DFT results

With r2SCAN+U, we obtain for Tl2AcNp3O12 in C2/m, #12 a cell volume per atom of 17.5 Å3/atom.
Calculations on C4H4Li2O6 in Cc, #9 with r2SCAN+rVV10 yield a specific heat at constant volume at 298 K of 1.13 J/(g K).
With MS2, we obtain for Y3Zn7Ga4 in C2/m, #12 a net magnetic moment μ of 0.00 Bohr magnetons per atom.
With PBEsol+SOC, we obtain for In2BiTe in R-3m, #166 a plasma frequency ω_p of 5.6 eV, an RMS Fermi speed of 0.86 ×10⁶ m/s, an ω_log of 6.5 meV, a coupling-weighted RMS phonon energy of 8.6 meV, a λ⟨ω²⟩ of 60 meV² and an energy below which phonons contribute 50% of the EPC constant λ of 8.0 meV.
Calculations on NaSnP in P6_3mc, #186 with HSE06+SOC yield an intrinsic a-axis conductivity per unit relaxation time (σ_a/τ) at T = 600 K of 0.00054 ×10¹⁸ per Ω m s, an intrinsic a-axis conductivity per unit relaxation time (σ_a/τ) at T = 900 K of 0.026 ×10¹⁸ per Ω m s, a c-axis electrical conductivity per relaxation time σ/τ of the undoped material at 600 K of 0.0010 ×10¹⁸ per Ω m s and a c-axis electrical conductivity per relaxation time σ/τ of the undoped material at 900 K of 0.050 ×10¹⁸ per Ω m s.
Calculations on Ag2RuF6 in C2/m, #12 with r²SCAN yield a net magnetic moment μ of 0.00 Bohr magnetons per atom.
With r²SCAN, we obtain for K3Na2TlF6 in C2/m a cell volume per atom of 17.1 Å3/atom.
With r²SCAN, we obtain for In2N in I4_1/amd, #141 (in the Sc2N lattice) (remark: without LO-TO splitting) a top zone-centre optical mode of 468 cm^-1.
Calculations on LaHBr2 in P6_3/mmc, #194 with r2SCAN+rVV10 yield an average Bader volume of La of 20.1 Å3, an average Bader volume of H of 8.5 Å3 and an average Bader volume of Br of 36.2 Å3.
Calculations on the CaMgMnF6(10-12) surface in P-31c, #163 (F termination above F and F, from the bulk band edges) with r2SCAN+U yield a surface electron affinity χ of 2.17 eV.
With r²SCAN, we obtain for BaEr2ZnO5 in Pnma a K/μ of 1.99, a v_l of 5.36 km/s, a shear wave velocity of 2.94 km/s, a mean acoustic wave velocity of 3.28 km/s, a Debye temperature T_D of 410 K and a minimum lattice contribution to the thermal conductivity of 1.1 W/(m K).
With PBEsol+DMFT, we obtain for the LaCoGe3(1 0 0) surface in I4mm, #107 (d_slab = 4.3 Å) a largest paramagnetic-state d-shell local moment at long times of 0.547 μ_B, a maximum instantaneous local moment of a d shell of 1.479 μ_B and a quasiparticle mass enhancement factor m*/m_b of 1.500.
Calculations on NaCuBr4 in P2_1/c, #14 with r2SCAN+rVV10 yield a mean atoms-in-molecules (AIM) charge on Na of 0.87 e, a mean atoms-in-molecules (AIM) charge on Cu of 0.80 e and a mean atoms-in-molecules (AIM) charge on Br of -0.42 e.
With r2SCAN and r2SCAN+rVV10, we obtain for Ba3GeSe4 in Pmn2_1, #31 (remark: has imaginary modes) an electronic dielectric constant of 5.53, a refractive index n of 2.35, a Δn of 0.182, a sub-gap reflectivity R of 0.163, an electronic polarizability α_e of 39.3 Å³ per formula unit and a max. polar LO freq. of 214 cm^-1.
Calculations on CrSbS4 in C2/m (at 300 K) with r2SCAN+rVV10 yield a lattice thermal conductivity (k_L) of 19 W/(m K), an isotope-pure lattice thermal conductivity (LTC) of 19 W/(m K), a lattice thermal conductivity of a polycrystal with 100 nm grains of 9.4 W/(m K), a thermal diffusivity due to phonons of 11 mm²/s, a ρc_v of 1.75 MJ/(m³ K) and a heat-capacity-weighted relative anharmonic linewidth (% of phonon frequency) of 0.75.
Calculations on alpha-ZrSi in Pnma, #62 with r²SCAN yield an energy of the highest-frequency phonon mode of 50 meV.
With r2SCAN+SOC, we obtain for CaAu2SnSe4 in I222, #23 a Seebeck coefficient S (undoped, DOS scattering, 600 K) of -505 μV/K and a Seebeck coefficient S (undoped, DOS scattering, 900 K) of -116 μV/K.
Calculations on TeBr3 in Cm, #8 with optB88-vdW (remark: without LO-TO splitting) yield a top zone-centre optical mode of 212 cm^-1.
With r²SCAN, we obtain for Nb3Rh4Cu in Pmma a worst-axis ρ_0λ of 18.9 ×10⁻¹⁶ Ω m².
With r²SCAN, we obtain for Sb3O4Cl in P2/c, #13 a calculated smallest direct gap of 3.44 eV and a calculated band-gap energy (incl. SOC) of 3.18 eV.
Calculations on Ba3SrCa2Mo2O12 in P-4m2, #115 with r²SCAN yield a ΔE_f of -2.93 eV per atom.
With r²SCAN, we obtain for LaB6 on diamond(111) an interface energy E_int of 3.78 J/m².
With r²SCAN, we obtain for La2AuAl3 in P6_3/mmc, #194 an elastic constant C11 of 146 GPa, an elastic constant C12 of 45.7 GPa, an elastic constant C13 of 52.1 GPa, an elastic constant C33 of 131 GPa and an elastic constant C44 of 44.0 GPa.
Calculations on melt-quenched amorphous Zr0.51Pb0.49O1.51 with r2SCAN+rVV10 (remark: a learned potential made the glass) yield a mass density (ρ) of 6.69 g/cc.
Calculations on the β-Al0.75In0.5Ga0.75O3/β-Ga2O3 heterojunction, coherently strained to (010)-oriented β-Ga2O3 with a dielectric-dependent hybrid+SOC yield a band offset CBM(β-Ga2O3) − CBM(β-Al0.75In0.5Ga0.75O3) of 0.027 eV, a calculated E_g(β-Al0.75In0.5Ga0.75O3) of 4.960 eV and a calculated E_g(β-Ga2O3) of 5.041 eV.
With r²SCAN, we obtain for KNpF6 in Fm-3m, #225 an electron effective mass m_n* (density of states) of 41 m0, an effective density of states in the conduction band at 300 K of 6.6e+21 per cm³, a separation between the lowest conduction band and the next one of the same spin of 0.00 eV, an energy distance to the bottom of the conduction band of opposite spin of 0.48 eV, a m_h* (DOS) of 23 m0 and an effective DOS N_v (T = 300 K) of 2.8e+21 per cm³.
With r2SCAN+SOC, we obtain for CdGaON in Pca2_1, #29 (remark: The undoped crystal's own electrons and holes change the coefficient by 10 μV/K or more up to 10¹⁸ per cm³ at 900 K, and the second set's often at heavier doping and lower temperature too. Those values hang on the gap, and on giving electrons and holes the same relaxation time. r2SCAN usually makes a gap too narrow. HSE06 gives these bands a gap of 1.64 eV) an undoped Seebeck coefficient at 600 K of -566 μV/K and an undoped Seebeck coefficient at 900 K of -378 μV/K.
Calculations on Nb2Cr3Si in P6_3/mmc, #194 with r²SCAN (remark: metallic, and in good metals electrons carry most of the heat) yield a K/μ of 1.88, a v_l of 7.40 km/s, a shear wave velocity of 4.13 km/s, a mean acoustic wave velocity of 4.60 km/s, a Debye temperature T_D of 572 K and a minimum lattice contribution to the thermal conductivity of 1.5 W/(m K).
With r²SCAN, we obtain for NaCaVO4 in Cmcm (at 300 K) a median heat-carrier MFP of 5.7 nm, a median v_g of heat-carrying phonons of 3.1 km/s and a median relaxation time τ of the heat carriers of 1.8 ps.
With r²SCAN, we obtain for Sc7SnS5 in Cmcm a K_0 of 97 GPa.
Calculations on LiVMoO4Cl in P2_1/m, #11 with r2SCAN+U yield an antiferromagnetic transition temperature of 50 K, a magnetic transition temperature (MFA) of 83 K and a Θ_CW of -33 K.
With r2SCAN+rVV10, we obtain for Bi9Sb4As3 in R3m, #160 a cell volume per atom of 31.6 Å3/atom.